DFT results

PBEsol+DMFT at 600 K, paramagnetic gives rhombohedral MnTcO3 [R-3] (double counting: following, kelvin: 600) a computed paramagnetic-phase band gap from dynamical mean-field theory of 1.8 eV, a maximum single-axis long-lived local moment of the paramagnetic phase from DMFT of 4.8 μB and a largest instantaneous local magnetic moment along one axis from DMFT of 4.82 μB.
r2SCAN predicts that orthorhombic Yb2InPb2 [Cmmm] has an incompressibility of 45 GPa.
r2SCAN+rVV10 predicts that orthorhombic FeCoPt2 [Pmmn] has a highest magnetic moment on any atom of 3.28 μB, a saturation magnetization of 1.25 T, an absolute spin polarisation at the Fermi level of 20 % and a FM stabilisation energy against the most favourable competing order of 30 meV per magnetic atom.
r2SCAN predicts that rhombohedral U4Be2C3 [R-3m] has a cell volume per atom of 13.1 Å³ per atom.
r2SCAN predicts that hexagonal Zr2CuAl3 [P63/mmc] has a cell volume per atom of 16.9 Å³ per atom.
LDA+U predicts that an atomically thin sheet of orthorhombic NiTiO2Br2 [Pmm2] (layer count 1) has a cleaving energy of 0.26 J/m^2.
HSE06+D3 predicts that tetragonal TlCuI2 [I-4m2] has a cell volume per atom of 30.9 Å³ per atom.
r2SCAN with independent particles and G0W0's gap, where absorption reaches 1 per μm predicts that rhombohedral NaTaMoO6 [R3] has a threshold energy hν for an absorption coefficient of 1 per micron of 3.83 eV.
r2SCAN+rVV10 predicts that orthorhombic Tl4ZnCl6 [Pmn21] has a cell volume per atom of 28.2 Å³ per atom.
PBE gives cubic FeCo4Al3 [Im-3m] a formation energy of -0.45 eV per atom.
HSE06@PBE predicts that GeF2 [P41212] has a computed smallest direct gap of 5.521 eV.
PBEsol gives rhombohedral NaN3 (P = 3 GPa) a computed smallest direct gap of 4.308 eV.
r2SCAN gives stannite Cu2CdSnS4 [I-42m] a cell volume per atom of 21.2 Å³ per atom.
PBE predicts that the NC–Si–Si–F dimer with S inserted into the dimer bond has a destabilization energy from strain and crowding of 0.72 eV per dimer.
PBE+D3(BJ) gives a sheet of TiSn2Se6 [C2/m] (1 layer) a cleaving energy of 0.41 J/m^2.
PBE+D3(BJ) gives hexagonal AlB5P6 [P-62m] (P = 4 GPa) a length of lattice vector a of 5.724 angstrom, a c-axis length of 6.265 angstrom, a mass per unit volume of 2.493 g/cm3, a mean nearest-neighbour distance of 1.881 angstrom, a minimum first-shell coordination distance d_min of Al of 2.160 angstrom and a longest Al bond length in the first coordination shell of 2.160 angstrom.
HSE06@PBE predicts that monoclinic MgSn3O4 [Cm] has a computed E_gap of 1.90 eV.
PBEsol predicts that tetragonal LaSnPb2 [P4/mmm] has a mass per unit volume of 9.869 g/cm3, a mean nearest-neighbour distance of 3.414 angstrom, a length of lattice vector a of 4.829 angstrom, a c-axis length of 4.850 angstrom, a Pb–neighbour distance averaged over the 12 closest atoms of 3.419 angstrom and a Sn–neighbour distance averaged over the 12 closest atoms of 3.419 angstrom.
r2SCAN gives orthorhombic Cr2BC [Cmcm] an incompressibility of 260 GPa.
r2SCAN predicts that cubic LuAlF6 [Pn-3] has a total (electronic + ionic) dielectric constant of 5.3.
PBE gives Pd3Zn-covered Pt(111) subjected to +0.5% strain at T = 240 °C a lowest second-layer exchange energy of -0.43 eV, an adsorption energy (ΔE_ads) for CO of -1.84 eV, a metal–CO stretching frequency for on-top CO of 454 cm⁻¹ and a C–O stretching mode of atop-bound CO of 2052 cm⁻¹.
PBE gives the orthorhombic Ga5As4Sb (100) surface [Imm2] (slab thickness = 4.1 Å) a surface electron affinity (EA) of 3.58 eV.
r2SCAN predicts that orthorhombic Hf3CTe [Cmcm] has a mass per unit volume of 12.38 g/cm3, a formation energy with respect to competing phases of 51 meV atom⁻¹, an energy of cohesion of 6.56 eV per atom and a N(EF) of 0.26 per eV per atom.
PBEsol gives rhombohedral Ba2N [R-3m] a bulk resistivity × MFP, basal plane of 21.85 10⁻¹⁶ Ω m² and a (ρλ)_c of 80.39 10⁻¹⁶ Ω m².
self-consistent phonons (a learned potential corrected by r2SCAN+rVV10, on DFT's structure as the potential relaxed it when warm) gives Na3Bi [Fm-3m] a SCPH lattice vibrational free energy at room temperature (r2SCAN-corrected machine-learned force field) of -57.8 meV atom⁻¹, a volume at room temperature from SCPH with an r2SCAN-corrected machine-learned potential of 28.01 Å³ per atom and an anharmonicity measure σ^A at room temperature (SCPH, structure relaxed with an r2SCAN+rVV10-corrected MLIP) of 0.32.
PET-OMat-S (machine-learned potential) gives tetragonal Ti2AlCu [P4mm] a formation energy of -0.24 eV per atom.
r2SCAN predicts that hexagonal Cs2Fe2O3Se [P-6m2] has a mass per unit volume of 4.40 g/cm3 and an energy of cohesion of 4.30 eV per atom.
r2SCAN gives the monoclinic Ta5Ni6Sn6 (001) surface [Cm] a Cl adsorption energy (r2SCAN) of -2.94 eV, an E_ads of OH (r2SCAN) of -2.53 eV and an atomic chlorine adsorption energy minus OH adsorption energy from the r²SCAN meta-GGA of -0.41 eV.
r2SCAN gives orthorhombic LuMn2B6 [Immm] a cell volume per atom of 8.9 Å³ per atom.
r2SCAN gives trigonal IrO2 [P-3m1] a width of the transparency window above the lowest plasmon of 0.00 eV, a width of the energy window where the principal components of Re ε differ in sign of 1.42 eV, a CIE 1976 a,b chroma of 27, a lightness L* of 44, an a* of 27 and a b* value of -4.
PBE gives hexagonal SiSn [P63mc] an arithmetic mean of the Voigt and Reuss shear moduli of 37.21 GPa, a Hill-averaged Young's modulus of 91.27 GPa, a stiffness matrix element C11 of 110.7 GPa, a stiffness matrix element C12 of 32.61 GPa, a stiffness matrix element C13 of 21.85 GPa and a stiffness matrix element C33 of 126.7 GPa.
PBE predicts that orthorhombic NiCoSi [Pnma] has a density of states N(E) averaged over approximately EF ± 0.4 eV of 0.702 states/eV per atom.